Formula	System	Theory	Remark	Minimum stable charge [e]
anatase (titanium dioxide)	pair made of an oxygen vacancy and a nitrogen-for-oxygen substitution (VO–NO)	DFT-HSE06	N_O–v_O(+1) is lower with its parts further apart; a level of N_O–v_O may be missing; shallow levels aren't counted	1